Simulation summary

When MoCrPt6 (P4/mmm) is calculated with SevenNet-l3i5 (machine-learned potential), the bulk modulus is 223 GPa.
We ran r2SCAN+rVV10 on Zr2SiAsTe2 (P-4m2) and found that its bulk modulus is 50 GPa.
When Hg2SnSiAs4 (I-4) is calculated with PET-MAD-S 1.6 (machine-learned potential), the bulk modulus is 60 GPa.
When Y3Ru3Ge2Si (#189) is calculated with r2SCAN meta-GGA, the bulk modulus is 135 GPa.
When InAl2P2As (#119) is calculated with DFT (PBEsol), the bulk modulus is 75 GPa.
When Pr3GeO5(PO4) (P21/c) is calculated with r2SCAN meta-GGA, the bulk modulus is 110 GPa.
When LuCoZn intermetallic (#74) is calculated with DFT (PBEsol), the bulk modulus is 122 GPa.
We ran r2SCAN+U+rVV10 on the nickel chromium oxide Ni7CrO16 (#164) and found that its bulk modulus is 83 GPa.
We ran r2SCAN meta-GGA on Y3PdCu2 intermetallic (#123) and found that its bulk modulus is 81 GPa.
We ran r2SCAN+rVV10 on Hg2PoTe (#10) and found that its bulk modulus is 30 GPa.
When the holmium copper silicide Ho3Cu4Si4 (#71) is calculated with r2SCAN meta-GGA, the bulk modulus is 118 GPa.
We ran MACE-MPA-0 (machine-learned potential) on W2Co3Ni3 intermetallic (#155) and found that its bulk modulus is 273 GPa.